Calculated properties

r²SCAN+rVV10 shifted to the HSE06 gap gives C12H10N2S6 (P-1) a n_∞ of 2.02, an optical dielectric constant of 4.08, a refractive index at 589 nm of 2.02, a double refraction at long wavelengths of 0.455, an optical anisotropy Δn (589 nm) of 0.637 and an energy at which direct absorption first reaches 1 per micrometre of 1.39 eV.
r²SCAN shifted to the HSE06 gap gives CdGeTeO6 (P-31c) a n_∞ of 1.90, an optical dielectric constant of 3.61, a refractive index at 589 nm of 1.93, a double refraction at long wavelengths of 0.058, an optical anisotropy Δn (589 nm) of 0.059 and an Abbe no. of 39.
r²SCAN+rVV10 shifted to the HSE06 gap predicts that YPSe4 (P21/c) has a n_∞ of 2.52, an optical dielectric constant of 6.35, a refractive index at 589 nm of 2.73, a double refraction at long wavelengths of 0.176, an optical anisotropy Δn (589 nm) of 0.251 and an energy at which direct absorption first reaches 1 per micrometre of 2.50 eV.
r²SCAN+rVV10 shifted to the HSE06 gap gives Cs2IrCl4F2 (C2/m) a n_∞ of 1.84, an optical dielectric constant of 3.37, a refractive index at 589 nm of 1.77, a double refraction at long wavelengths of 0.157, an optical anisotropy Δn (589 nm) of 0.237 and an energy at which direct absorption first reaches 1 per micrometre of 1.76 eV.
r²SCAN+rVV10 shifted to the HSE06 gap predicts that C13H14Cl2N2O2RuS (P-1) has a n_∞ of 1.89, an optical dielectric constant of 3.56, a refractive index at 589 nm of 1.95, a double refraction at long wavelengths of 0.127, an optical anisotropy Δn (589 nm) of 0.152 and an Abbe no. of 17.
r²SCAN+rVV10 shifted to the HSE06 gap gives C10H14CoN8O2 (P-1) a n_∞ of 1.64, an optical dielectric constant of 2.69, a refractive index at 589 nm of 1.66, a double refraction at long wavelengths of 0.248, an optical anisotropy Δn (589 nm) of 0.264 and an Abbe no. of 49.
r²SCAN+U shifted to the HSE06 gap gives Mn6O7F5 (P1) a n_∞ of 2.17, an optical dielectric constant of 4.69, a refractive index at 589 nm of 2.39, a double refraction at long wavelengths of 0.287, an optical anisotropy Δn (589 nm) of 0.345 and an energy at which direct absorption first reaches 1 per micrometre of 2.21 eV.
r²SCAN+U+rVV10 shifted to the HSE06 gap predicts that RbAg2MnCl8 (P-1) has a n_∞ of 2.22, an optical dielectric constant of 4.91, a refractive index at 589 nm of 1.88, a double refraction at long wavelengths of 0.568, an optical anisotropy Δn (589 nm) of 0.852 and an energy at which direct absorption first reaches 1 per micrometre of 1.41 eV.
r²SCAN+rVV10 shifted to the HSE06 gap predicts that Cs4La3NpS8 (R-3m) has a n_∞ of 2.16, an optical dielectric constant of 4.67, a refractive index at 589 nm of 2.35, a double refraction at long wavelengths of 0.132, an optical anisotropy Δn (589 nm) of 0.278 and an energy at which direct absorption first reaches 1 per micrometre of 2.00 eV.
r²SCAN+rVV10 shifted to the HSE06 gap predicts that Cs2NaBi (Cmcm) has a n_∞ of 2.81, an optical dielectric constant of 7.88, a refractive index at 589 nm of 3.45, a double refraction at long wavelengths of 0.221, an optical anisotropy Δn (589 nm) of 1.452 and an energy at which direct absorption first reaches 1 per micrometre of 0.86 eV.
r²SCAN shifted to the HSE06 gap predicts that BaNb(BO3)2 (R-3) has a n_∞ of 1.91, an optical dielectric constant of 3.63, a refractive index at 589 nm of 2.36, a double refraction at long wavelengths of 0.202, an optical anisotropy Δn (589 nm) of 1.054 and an energy at which direct absorption first reaches 1 per micrometre of 1.99 eV.
r²SCAN+U+rVV10 shifted to the HSE06 gap predicts that MnInPuCl6 (P-31c) has a n_∞ of 1.78, an optical dielectric constant of 3.18, a refractive index at 589 nm of 1.82, a double refraction at long wavelengths of 0.022, an optical anisotropy Δn (589 nm) of 0.023 and an Abbe no. of 32.
r²SCAN+rVV10 shifted to the HSE06 gap gives RbEuBi (P4/nmm) a n_∞ of 2.61, an optical dielectric constant of 6.80, a refractive index at 589 nm of 2.66, a double refraction at long wavelengths of 0.166, an optical anisotropy Δn (589 nm) of 0.035 and an energy at which direct absorption first reaches 1 per micrometre of 1.30 eV.
r²SCAN+rVV10 shifted to the HSE06 gap predicts that Ag2MnSnSe4 (Pmn21) has a n_∞ of 2.73, an optical dielectric constant of 7.48, a refractive index at 589 nm of 2.77, a double refraction at long wavelengths of 0.077, an optical anisotropy Δn (589 nm) of 0.410 and an energy at which direct absorption first reaches 1 per micrometre of 1.21 eV.
r²SCAN shifted to the HSE06 gap gives Na3Ag3CuCl8 (C2/m) a n_∞ of 1.79, an optical dielectric constant of 3.22, a refractive index at 589 nm of 1.95, a double refraction at long wavelengths of 0.120, an optical anisotropy Δn (589 nm) of 0.249 and an energy at which direct absorption first reaches 1 per micrometre of 2.08 eV.
r²SCAN shifted to the HSE06 gap predicts that CaPbBi2O6 (R3) has a n_∞ of 2.27, an optical dielectric constant of 5.14, a refractive index at 589 nm of 2.38, a double refraction at long wavelengths of 0.068, an optical anisotropy Δn (589 nm) of 0.091 and an Abbe no. of 14.
r²SCAN shifted to the HSE06 gap gives LaTiO2N (P21) a n_∞ of 2.58, an optical dielectric constant of 6.67, a refractive index at 589 nm of 2.76, a double refraction at long wavelengths of 0.198, an optical anisotropy Δn (589 nm) of 0.279 and an energy at which direct absorption first reaches 1 per micrometre of 2.99 eV.
r²SCAN+U shifted to the HSE06 gap gives K2MnV2O7 (P-421m) a n_∞ of 1.82, an optical dielectric constant of 3.31, a refractive index at 589 nm of 1.87, a double refraction at long wavelengths of 0.008, an optical anisotropy Δn (589 nm) of 0.028 and an Abbe no. of 20.
r²SCAN shifted to the HSE06 gap gives SrEuH2Cl2 (P4mm) a n_∞ of 1.87, an optical dielectric constant of 3.48, a refractive index at 589 nm of 1.92, a double refraction at long wavelengths of 0.025, an optical anisotropy Δn (589 nm) of 0.037 and an energy at which direct absorption first reaches 1 per micrometre of 2.79 eV.
r²SCAN shifted to the HSE06 gap+SOC gives K2U3O8(TeO3)2 (P-1) a n_∞ of 1.90, an optical dielectric constant of 3.60, a refractive index at 589 nm of 1.94, a double refraction at long wavelengths of 0.114, an optical anisotropy Δn (589 nm) of 0.128 and an Abbe no. of 25.
r²SCAN+rVV10 shifted to the HSE06 gap gives GeO (Pmn21) a n_∞ of 2.45, an optical dielectric constant of 6.00, a refractive index at 589 nm of 2.69, a double refraction at long wavelengths of 0.229, an optical anisotropy Δn (589 nm) of 0.389 and an energy at which direct absorption first reaches 1 per micrometre of 2.54 eV. Experimentally, GeO (amorphous) has a refractive index of 1.78.
r²SCAN+U shifted to the HSE06 gap predicts that Mg(VO)4(PO4)4 (P1) has a n_∞ of 1.97, an optical dielectric constant of 3.89, a refractive index at 589 nm of 1.98, a double refraction at long wavelengths of 0.143, an optical anisotropy Δn (589 nm) of 0.284 and an energy at which direct absorption first reaches 1 per micrometre of 2.02 eV.
r²SCAN+rVV10 shifted to the HSE06 gap predicts that KAg2BiCl6 (R3) has a n_∞ of 1.92, an optical dielectric constant of 3.69, a refractive index at 589 nm of 1.98, a double refraction at long wavelengths of 0.025, an optical anisotropy Δn (589 nm) of 0.030 and an Abbe no. of 23.
r²SCAN+U shifted to the HSE06 gap gives CoIrF6 (R-3) a n_∞ of 1.79, an optical dielectric constant of 3.19, a refractive index at 589 nm of 2.03, a double refraction at long wavelengths of 0.119, an optical anisotropy Δn (589 nm) of 0.178 and an energy at which direct absorption first reaches 1 per micrometre of 2.00 eV.
r²SCAN+rVV10 shifted to the HSE06 gap predicts that CoInTiTe3 (P21/m) has a n_∞ of 5.15, an optical dielectric constant of 26.6, a refractive index at 589 nm of 3.94, a double refraction at long wavelengths of 0.908, an optical anisotropy Δn (589 nm) of 0.626 and an energy at which direct absorption first reaches 1 per micrometre of 0.42 eV.
r²SCAN+rVV10 shifted to the HSE06 gap gives Sr3SbAs (Pmmn) a n_∞ of 2.82, an optical dielectric constant of 7.97, a refractive index at 589 nm of 3.77, a double refraction at long wavelengths of 0.113, an optical anisotropy Δn (589 nm) of 0.824 and an energy at which direct absorption first reaches 1 per micrometre of 1.57 eV.
r²SCAN+rVV10 shifted to the HSE06 gap predicts that C22H20Br2N4O6S2 (P-1) has a n_∞ of 1.87, an optical dielectric constant of 3.49, a refractive index at 589 nm of 1.97, a double refraction at long wavelengths of 0.613, an optical anisotropy Δn (589 nm) of 0.805 and an energy at which direct absorption first reaches 1 per micrometre of 3.30 eV.
r²SCAN shifted to the HSE06 gap predicts that BiAm3Sn4O14 (R-3m) has a n_∞ of 2.04, an optical dielectric constant of 4.16, a refractive index at 589 nm of 2.10, a double refraction at long wavelengths of 0.078, an optical anisotropy Δn (589 nm) of 0.109 and an Abbe no. of 21.
r²SCAN shifted to the HSE06 gap gives Ra3TiO5 (I4/mcm) a n_∞ of 1.96, an optical dielectric constant of 3.82, a refractive index at 589 nm of 1.99, a double refraction at long wavelengths of 0.016, an optical anisotropy Δn (589 nm) of 0.018 and an Abbe no. of 37.
r²SCAN+rVV10 shifted to the HSE06 gap gives SrTcBr6 (C2/m) a n_∞ of 2.14, an optical dielectric constant of 4.58, a refractive index at 589 nm of 2.33, a double refraction at long wavelengths of 0.023, an optical anisotropy Δn (589 nm) of 0.062 and an energy at which direct absorption first reaches 1 per micrometre of 2.66 eV.
r²SCAN+rVV10 shifted to the HSE06 gap gives LiBaLaCl6 (P-31c) a n_∞ of 1.67, an optical dielectric constant of 2.80, a refractive index at 589 nm of 1.69, a double refraction at long wavelengths of 0.016, an optical anisotropy Δn (589 nm) of 0.017 and an Abbe no. of 46.
r²SCAN+rVV10 shifted to the HSE06 gap gives Ba4AsCl5 (Immm) a n_∞ of 1.95, an optical dielectric constant of 3.82, a refractive index at 589 nm of 2.13, a double refraction at long wavelengths of 0.049, an optical anisotropy Δn (589 nm) of 0.197 and an energy at which direct absorption first reaches 1 per micrometre of 2.25 eV.